| formula | space group | system | method | remark | result |
|---|---|---|---|---|---|
| C17H12O3S | P21 | - | r2SCAN with spin–orbit coupling | - | spin-splitting energy ΔE (VB) 1 meV; spin-orbit-induced spin splitting in the conduction band 0.00 meV |
| K2ZnAt4O12·2H2O | C2 | - | DFT (r2SCAN) | - | average Bader volume per K atom 18.3 Å^3; average Bader volume per Zn atom 9.0 Å^3; average Bader volume per At atom 16.8 Å^3; average Bader volume per O atom 15.3 Å^3; average Bader volume per H atom 1.3 Å^3 |
| Rh3Pd2B2 | C2/m | - | DFT (r2SCAN) | - | saturation magnetization 0.061 T; degree of spin polarisation at the Fermi energy -10 % |
| Sr3YFeN4 | P21/m | - | DFT (r2SCAN) | - | density 4.71 g cm⁻³; energy above the convex hull of competing phases 57 meV/atom; atomisation energy per atom 4.71 eV/atom |
| tungstia | Pbcn | - | DFT (r2SCAN) | has imaginary modes | largest ωLO among the polar modes 1050 1/cm |
| Sr4Nb2O9 | P63/m | electrons as charge carriers | HSE06 with spin–orbit coupling | - | Seebeck coefficient (1e+18 cm⁻³ doping, 300 K) -582 μV K⁻¹; Seebeck coefficient (1e+19 cm⁻³ doping, 300 K) -385 μV K⁻¹; Seebeck coefficient (1e+20 cm⁻³ doping, 300 K) -203 μV K⁻¹; Seebeck coefficient (1e+21 cm⁻³ doping, 300 K) -92 μV K⁻¹ |
| lithium manganese dioxide | C2/c | - | r2SCAN+U | - | net magnetic moment μ 0.00 μB/atom |
| Ru2ZrSi | Fm-3m | temp. 600 K | DFT (r2SCAN) | - | frequency below which phonons contribute 50% of κL in 100 nm grains 157 1/cm; frequency below which phonons contribute 90% of κL in 100 nm grains 233 1/cm |
| AgCuCr4Se8 | F-43m | - | DFT (r2SCAN) | - | principal component of the electric field gradient at the silver site 0.00 ×10²¹ V/m²; principal component of the electric field gradient at the copper site 0.00 ×10²¹ V/m²; principal component of the electric field gradient at the chromium site -0.54 ×10²¹ V/m²; Cr-site field-gradient asymmetry parameter 0.00; unsigned quadrupole coupling constant (QCC) of Cr 1.97 MHz; highest Cr NQR frequency 0.987 MHz |
| G-phase Hf6Ni16Ge7 | - | - | DFT (r2SCAN) | - | enthalpy of formation -0.59 eV/atom |
| yttrium orthoniobate | F-43m | - | r2SCAN+D3(BJ) | - | εs 4.0 |
| K4AsBr | I41/amd | - | r2SCAN+rVV10 | - | energy above the hull (EAH) 34 meV/atom; atomisation energy per atom 2.31 eV/atom; density 2.16 g cm⁻³ |
| Ru2HfSi | Fm-3m | self-trapped hole (STH) | DFT (r2SCAN) | no self-trapped carrier was found | self-trapping energy EST 0.00 eV |
| MnCrV4O12 | P1 | - | r2SCAN+U | - | centroid of the phonon DOS 391 1/cm; Debye temperature from the first moment of the phonon density of states 749 K; largest frequency gap in the phonon band structure 51 1/cm; zero-point vibrational energy (ZPVE) 72.6 meV/atom; cv at 298 K 0.656 J/g·K |
| Zr2ON2 | P1 | - | DFT (r2SCAN) | - | effective electron mass at 18° to the [1−1−1] direction 0.61 m_0; effective electron mass at 26° to the [101] direction 0.71 m_0; effective electron mass at 13° to the [11−1] direction 0.72 m_0 |
| Ag7Ga8MoTe4S12 | P1 | - | r2SCANh | - | largest site-resolved magnetic moment 2.82 μ_B; saturation magnetization 0.00 T |